Simulation summary

K4BeBi2 (space group R-3m, no. 166) (temperature: 300) was studied in r2SCAN+rVV10, where its lattice contribution to the thermal conductivity at room temperature, maximized over direction (Boltzmann equation, r2SCAN functional) equals 0.98 W/m·K, its lowest principal lattice thermal conductivity at room temperature from the phonon Boltzmann equation with r2SCAN force constants equals 0.90 W/m·K, its κL,max/κL,min at room temperature (r2SCAN, BTE) equals 1.09, its average LTC at room temperature excluding isotope scattering, from r2SCAN Boltzmann transport calculations equals 0.93 W/m·K, its mean fractional phonon linewidth at room temperature from r²SCAN Boltzmann transport calculations equals 3.8 % and its phonon MFP at 50% of cumulative κL at room temperature from the Boltzmann transport equation with r2SCAN equals 17.7 nm.

BaBiO2Cl (space group Cmcm, no. 63) (temperature: 300) was studied in r2SCAN, where its lattice contribution to the thermal conductivity at room temperature, maximized over direction (Boltzmann equation, r2SCAN functional) equals 6.38 W/m·K, its average LTC at room temperature excluding isotope scattering, from r2SCAN Boltzmann transport calculations equals 3.67 W/m·K, its four-phonon scattering fraction for heat-carrying modes at room temperature from the Boltzmann transport equation with r2SCAN equals 10 % and its phonon MFP at 50% of cumulative κL at room temperature from the Boltzmann transport equation with r2SCAN equals 20.6 nm.